Calculated properties

Task: estimate the r2SCAN with HSE06 band edges result for antisite As on the Ga sublattice (AsGa) in Ga$_{4}$As$_{3}$P (space group No. 215) (remark: further charges may be stable).
Answer: zero-phonon line for electron capture in charge state +1 0.85 eV, relaxation energy E$_{rel}$ (electron capture, initial charge +1) 0.18 eV, avg. phonon energy (e⁻ capture at q = +1) 28 meV, lower limit of the Huang-Rhys parameter for electron capture at q = +1 6.4, classical barrier for nonradiative electron capture in the +1 charge state 0.63 eV and peak emission energy E$_{em}$ for electron capture at charge +1 (if radiative) 0.67 eV